LaYO2, (11-20) film, about 13 Å thick (on the ordered crystal's own axes), with Lu for the outermost La
functional: HSE12+SOC
electron work function: 2.36 eV